DFT results

When MgNbFe<sub>2</sub> (Fm-3m) is calculated with PBEsol, the E<sub>f</sub> is 0.1 eV atom⁻¹.